Simulation summary

crystal	space group	method	figure of merit ρ_0λ [×10⁻¹⁶ Ω m²]	smallest principal plasma frequency [eV]	ħω_p (max) [eV]	ρλ product along the best axis [×10⁻¹⁶ Ω m²]	maximum ρλ over the transport axes [×10⁻¹⁶ Ω m²]	current spin polarisation P [%]
Sm7Rh3	P63mc	r2SCAN	50.2	1.16	1.26	46.6	52.3	0.0